Calculated properties

HSE06 run on cubic HgF2 in Fm-3m, cubic finished: ΔEf = -1.49 eV atom⁻¹; vs experimental value: formation enthalpy = -405 kJ/mol, or -1.4 eV/atom (298 K)
r2SCAN run on monoclinic ThAsO4Br in C2/m, monoclinic finished: ΔEf = -2.43 eV atom⁻¹
r2SCAN+rVV10 run on cubic Y4Sb3As in Pm-3m, cubic finished: ΔEf = -1.47 eV atom⁻¹
r2SCAN+rVV10 run on orthorhombic IrLaSr2 in Amm2, orthorhombic finished: ΔEf = -0.29 eV atom⁻¹
r2SCAN+D3(BJ) run on HfZrSSe2Te in P1 finished: ΔEf = -1.50 eV atom⁻¹
r2SCAN run on orthorhombic AuLaS2 in Pmma, orthorhombic finished: ΔEf = -1.54 eV atom⁻¹
r2SCAN run on cubic AmPdBa2O6 in Fm-3m, cubic finished: ΔEf = -2.37 eV atom⁻¹
HSE06+D3 run on orthorhombic InBiBa2Se5 in Cmc21, orthorhombic finished: ΔEf = -1.44 eV atom⁻¹